First-principles data

[r2SCAN] Mg3Ru2In5 [Pm]: volume = 20 Å³ per atom
[PBEsol] PdNi2In [I-4m2]: volume = 14 Å³ per atom